First-principles data

a (112̄0)-oriented InSnSb surface (P3m1, #156) (8.6 Å thick layer) was studied in HSE06 (remark: doubtful), where its DOS within ~0.2 eV of EF equals 0.198 states/eV per atom. Within HISS, the (311) surface of L12 PtNi3 (Pm-3m) (4.3 Å film) is found to have a DOS within ~0.2 eV of EF of 0.244 states/eV per atom, a spin polarization near the Fermi level of 2.77 % and a maximum local spin moment of 1.067 Bohr magnetons. Ir₄AgCu (Amm2, #38) (ε = +2.4% along [010], all other strain components zero) was studied in HSE06, where its DOS within ~0.2 eV of EF equals 0.643 states/eV per atom, its strain energy equals 7.718 meV/atom and its tension-positive uniaxial stress equals 6.055 GPa. Within AM05, ZrAu₄Zn₃ (P4/mmm, #123) is found to have a DOS within ~0.2 eV of EF of 0.444 states/eV per atom. Within HSEsol, V₄MoPt₅ (P4/mmm, #123) is found to have a DOS within ~0.2 eV of EF of 0.474 states/eV per atom. A (101̄0) thin film of Ti₃In₃Al₂ (thickness: approx. 13 Å, indexing: ordered cell) was studied in HSE06, where its DOS within ~0.2 eV of EF equals 0.400 states/eV per atom. Y₂LiSb₄ (P4̄m2, #115) (at the lattice parameters of Y₂ZnSb₄) was studied in optB88-vdW, where its DOS within ~0.2 eV of EF equals 0.408 states/eV per atom. The (100) surface of TaPd3 (Pmmn) (11.3 Å film) was studied in r2SCAN, where its DOS within ~0.2 eV of EF equals 0.503 states/eV per atom.